Simulation summary

r2SCAN+U run on Rb₂TlFeO₄ in No. 82 finished: electric field gradient (EFG) Vzz at thallium nuclei = 17.4 ×10²¹ V/m², EFG asymmetry parameter η at the Tl site = 0.00, electric field gradient (EFG) Vzz at iron nuclei = 3.86 ×10²¹ V/m², EFG asymmetry parameter η at the Fe site = 0.00, electric field gradient (EFG) Vzz at oxygen nuclei = 8.86 ×10²¹ V/m², EFG asymmetry parameter η at the O site = 0.19
DFT-r2SCAN run on Ni₂Be₄Si in No. 186 finished: electric field gradient (EFG) Vzz at silicon nuclei = 1.33 ×10²¹ V/m², EFG asymmetry parameter η at the Si site = 0.00